Computed values

compound; space group; functional; result
La₂NiZn; R3m, No. 160; PBEsol; "cell volume (hexagonal axes) 282.1 Å³; number of atoms in the cell 12"
AuCoO₂; R3̄m, No. 166; PET-OMat-S (machine-learned potential); "unit cell volume (hexagonal axes) 134.4 Å³; number of formula units Z 3"
CoCu; P6₃/mmc, No. 194; MEAM (force field); unit cell volume (4 atoms) 46.46 Å³
Sn3SiO8; C2/m; r2SCAN; "unit-cell volume 261.4 Å³; number of atoms in the cell 24"
AlLa₂MnSe₆; Fm3̄m, No. 225; r2SCAN; "unit-cell volume 954.6 Å³; number of formula units Z 4; volume per atom 23.86 Å³"
N₅Ti₄Zr; R3̄m, No. 166; GFN1-xTB (tight binding); "conventional cell volume (hexagonal axes) 280.1 Å³; number of formula units Z 3"
CdGeNa₂S₄; I4̄2m, No. 121; PBEsol; "unit cell volume 395.4 Å³; number of formula units Z 2; volume per atom 24.71 Å³"
AlTeY₂; Cmcm, No. 63; r2SCAN; unit-cell volume (16 atoms) 437.0 Å³